DFT results

r2SCAN meta-GGA gives Hf5Ti2N8 (C2/m) a unit cell volume of 346.8 Å³ and a number of atoms in the cell of 30. DFT (PBE) predicts that Ge2 Hf1 O8 Zr1 (I-4) has a unit cell volume of 256.9 Å³ and a number of atoms in the cell of 24. r2SCAN meta-GGA predicts that Mg3 N2 (P63/mmc) has a conventional cell volume of 124.6 Å³ and a number of formula units Z of 2. MACE-MPA-0 (machine-learned potential) predicts that O12 Pb1 Sr4 Zr3 (Im-3m) has a conventional cell volume (Z = 2) of 600.3 Å³. r2SCAN+U predicts that Ca3 Ni3 O8 Pd1 (R-3m) has a cell volume V (hexagonal axes, 45 atoms) of 525.1 Å³ and a volume per atom of 11.67 Å³. PBE+D3(BJ) predicts that S1 Se3 Sn2 (P-3m1) (remark: doubtful: it relaxed to a cell whose proportions differ from the given one's by over 8%) has a volume of the unit cell of 284.3 Å³, a number of atoms in the cell of 12 and a volume per atom of 23.69 Å³. r2SCAN meta-GGA predicts that Mg2 Pd8 Sn1 (C2/m) has a unit cell volume (Z = 2) of 342.8 Å³. DFT (PBEsol) predicts that Cd4 Se1 Te3 (P-43m) has a unit-cell volume of 261.2 Å³ and a number of atoms in the cell of 8. r2SCAN meta-GGA predicts that In9 K1 Ni2 (P6/mmm) has a volume of the conventional unit cell of 287.2 Å³ and a number of formula units Z of 1. r2SCAN meta-GGA predicts that Nb1 O5 Pu1 (C2/m) has a unit cell volume of 445.5 Å³ and a number of atoms in the cell of 28. HSE06 hybrid DFT gives TaPt2 (Cmcm) a unit cell volume (12 atoms) of 192.2 Å³ and a volume per atom of 16.02 Å³. AM05 predicts that Hf1 O8 Sn2 Zr1 (Pmm2) has a cell volume V (12 atoms) of 245.6 Å³ and a volume per atom of 20.47 Å³. DFT-LDA predicts that Be2AsN3 (Cmc21) has a unit cell volume (Z = 4) of 202.5 Å³. rev-vdW-DF2 predicts that Pt1 S1 Se3 Sn1 (C2/m) has a unit-cell volume (Z = 4) of 549.5 Å³ and a volume per atom of 22.90 Å³. r2SCAN meta-GGA gives V9GaSn2 (P-3c1) a cell volume V of 365.5 Å³ and a number of formula units Z of 2. DFT-LDA predicts that Ba1 Cu1 Sn3 (I4mm) has a volume of the unit cell of 254.8 Å³ and a number of formula units Z of 2. DFT (PBE) predicts that Sc5Ni2In4 (Pbam) has a conventional cell volume (22 atoms) of 441.5 Å³. SCAN+rVV10 predicts that wurtzite ZnO has a unit cell volume of 46.94 Å³ and a number of formula units Z of 2. SevenNet-0 (machine-learned potential) gives Ag1 La2 Ni1 (P4/mmm) a unit cell volume of 98.34 Å³ and a number of formula units Z of 1. r2SCAN meta-GGA predicts that Bi1 H6 V1 (R-3) (remark: doubtful) has a volume of the unit cell (hexagonal axes, 24 atoms) of 270.4 Å³. PET-MAD-S 1.6 (machine-learned potential) predicts that beta-Nb2N has a cell volume of 121.8 Å³ and a number of atoms in the cell of 9. r2SCAN meta-GGA predicts that Hf1 In6 La1 (P4/mmm) has a unit-cell volume (8 atoms) of 196.2 Å³. PET-OMat-S (machine-learned potential) gives Ti2Au2Cu2InAl (P-4m2) a volume of the unit cell (8 atoms) of 129.1 Å³. HSE06 hybrid DFT gives Ag2 Ca1 Ga1 Ge1 (I4mm) a volume of the unit cell (Z = 2) of 208.3 Å³ and a volume per atom of 20.83 Å³. r2SCAN+rVV10 gives Ba1 Cd2 Sb2 (P-3m1) a cell volume V of 160.6 Å³, a number of atoms in the cell of 5 and a volume per atom of 32.12 Å³. HSE06 hybrid DFT predicts that Ga7 In1 N8 (P3m1) has a unit-cell volume (16 atoms) of 187.2 Å³. r2SCAN+rVV10 predicts that F6 Li3 Tl1 (P21/c) has a unit cell volume of 215.4 Å³ and a number of atoms in the cell of 20. HSE06 hybrid DFT gives Al1 Ba2 La1 O5 (Pbcm) a unit cell volume of 571.0 Å³, a number of formula units Z of 4 and a volume per atom of 15.86 Å³. r2SCAN+SOC gives Al1 Ni1 (Pmmn) a unit cell volume of 48.64 Å³ and a number of atoms in the cell of 4. EAM (force field) gives Co1 Fe3 Ni1 Pt1 (P4mm) (remark: doubtful: it relaxed to a cell whose proportions differ from the given one's by over 8%) a unit cell volume of 69.42 Å³ and a number of formula units Z of 1. BEEF-vdW gives PbGe3Te4 (R3m) a unit cell volume (hexagonal axes, Z = 3) of 789.2 Å³. vdW-DF-cx predicts that Au1 Br1 (Cmme) has a unit-cell volume (8 atoms) of 219.8 Å³.